First-principles data

According to PET-MAD, a (010)-oriented orthorhombic molybdenum monoboride surface has an adsorption energy of whole H2 by a learned potential, which relaxed the structures of -0.41 eV.